DFT-r2SCAN run on Ti6BeSb2 (P-62m, #189) finished: calculated bandgap energy = 0.00 eV
r²SCAN+U run on (010)-oriented FeNbO4 surface (C2/m, #12), terminated by a half layer of FeNbO4, with FeNbO4 beneath finished: atom-projected moment m of the Fe atoms closest to the surface = 3.88 μB
TASK run on Ba2MgO2I2 (I4/mmm, #139) (remark: doubtful) finished: harmonic mean of the directional hole effective masses = 1.008 m0
DFT-r2SCAN run on Ca2IrO4 (P-62m) (remark: the magnetic order is undecided) finished: total magnetic moment per atom = 0.05 Bohr magnetons per atom